{"formula": "PtAsP", "sg": "P213", "case": "(100) surface, ending in AsP over Pt", "xc": "r2SCAN", "filled surface states above valence top [eV]": 0.30, "empty surface states below conduction bottom [eV]": 0.38, "tensile surface stress averaged over directions [N/m]": -0.9}
{"formula": "monoclinic In2Ti2O7(111) slab", "sg": "C2/m", "case": "terminated by O over O and In", "xc": "r2SCAN", "filled surface states above valence top [eV]": 0.18, "empty surface states below conduction bottom [eV]": 0.17, "tensile surface stress averaged over directions [N/m]": 0.5}
{"formula": "monoclinic bismuth disulfide (BiS2)", "sg": "C2/m", "case": "(010) face, terminated by BiS2 over BiS2", "xc": "r2SCAN+rVV10", "filled surface states above valence top [eV]": 0.13, "tensile surface stress averaged over directions [N/m]": 0.0}
{"formula": "monoclinic calcium molybdate (CaMoO4)", "sg": "C2/m", "case": "(010) face, terminated by 2 O (out of 6 O) over Ca, a half-occupied layer of Mo, 4 O (out of 6 O) and Ca2Mo2O4", "xc": "r2SCAN", "filled surface states above valence top [eV]": 0.11, "tensile surface stress averaged over directions [N/m]": 0.4}